Simulation summary

crystal, space group, method, result
TiTa3, Fm-3m, SevenNet-l3i5 (machine-learned potential), cell volume (16 atoms) 286.8 Å³
HfPdZn₂, No. 123, N12, volume of the conventional unit cell 64.50 Å³; number of formula units Z 1
Ni₂In, No. 227, optB88-vdW, volume of the conventional unit cell (Z = 8) 341.6 Å³; volume per atom 14.23 Å³
NaLi₃Be₂F₈, No. 51, r²SCAN, unit-cell volume 277.5 Å³; number of formula units Z 2; volume per atom 9.910 Å³
AlB2-type YB₂, No. 191, GGA-PBE, volume of the conventional unit cell (Z = 1) 36.25 Å³
LiPbZnTaO₆, No. 146, r2SCAN+rVV10, "conventional cell volume (hexagonal axes, Z = 3) 341.1 Å³; volume per atom 11.37 Å³"
Pd14AuAl, Amm2, r²SCAN, volume of the unit cell (Z = 2) 480.6 Å³; volume per atom 15.02 Å³
AgAuBr₂Cl₂, No. 2, HSE06+D3(BJ), volume of the unit cell (Z = 2) 306.7 Å³